Crystal & Space group & Case & Functional & Remark & Result \\
\hline
CeIClF & R3m & - & r2SCAN+rVV10 & - & computed least direct gap 1.05 eV; computed band gap with spin-orbit coupling 0.97 eV \\
ordered Cs2As0.5P2.5 & Cm & - & r2SCAN & - & volume 37.1 Å³/atom \\
NdPdAs & P63/mmc & electrons & HSE06 & - & Seebeck coefficient at 900 K (doping 1e+18 per cm³) -12 μV/K; Seebeck coefficient at 900 K (doping 1e+19 per cm³) -13 μV/K; Seebeck coefficient at 900 K (doping 1e+20 per cm³) -17 μV/K; Seebeck coefficient at 900 K (doping 1e+21 per cm³) -47 μV/K \\
Pd5Ga3 & Pbam & - & r2SCAN & - & elastic constant (C11) 219 GPa; elastic constant (C12) 106 GPa; elastic constant (C13) 141 GPa; elastic constant (C22) 239 GPa; elastic constant (C23) 145 GPa; elastic constant (C33) 226 GPa \\
MoYB4 & Pbam & mobile electrons & HSE06+SOC & - & highest power factor over relaxation time (300 K) 23 ×10¹⁰ W/(m K² s); highest power factor over relaxation time (600 K) 56 ×10¹⁰ W/(m K² s); highest power factor over relaxation time (900 K) 78 ×10¹⁰ W/(m K² s) \\
Pm-3m ScPd3(100)/Pnma PrScO3(101), lattice match 3 & - & - & r2SCAN+rVV10 with HSE06 band edges & this method failed a lab check: a barrier's change between two metals on one substrate; 4f levels left out & electron barrier 1.62 eV; hole barrier 4.45 eV \\
Na2TiSi4O11·2H2O & P42_12 & - & r2SCAN & - & mean on site force constant (Na) 56 N/m; mean on site force constant (Ti) 521 N/m; mean on site force constant (H) 267 N/m; mean on site force constant (Si) 777 N/m; mean on site force constant (O) 389 N/m \\
CBrN & Imm2 & - & rVV10 & - & computed smallest direct gap 4.619 eV \\